* LuHgIn (20-23) (space group No. 186): DFT (PBEsol) surface energy 1.14 J/m²
* K2NaPaSe4 (space group P2/m): r2SCAN+rVV10 computed least direct gap 1.58 eV, computed band gap with spin-orbit coupling 1.22 eV
* RbPa2SbS8 (space group No. 8): r2SCAN+rVV10 band centre from the valence band top (filled shells, Sb 5s) -8.40 eV, electrons per atom (filled shells, Sb 5p) 2.4, electrons per atom (filled shells, S 3p) 4.4, band centre from the valence band top (filled shells, S 3p) -2.50 eV
* Re/In2AsP(001) interface: r2SCAN meta-GGA interface energy 1.28 J/m²